Simulation summary

PBEsol gives RhCo5Al6 (P4/mmm) a volume of the conventional unit cell (12 atoms) of 139.0 Å³.
r2SCAN predicts that Na₅Pd₃Pb₄ (P6̄2m, #189) has a volume of the unit cell (12 atoms) of 296.9 Å³.
r2SCAN predicts that Bi₄Rh₆O₁₉ (P1, #1) has a unit cell volume of 365.7 Å³ and a number of formula units Z of 1.
PET-OMAD-S (machine-learned potential) gives CdAlSbS (R3m) a unit-cell volume (hexagonal axes, 12 atoms) of 321.1 Å³.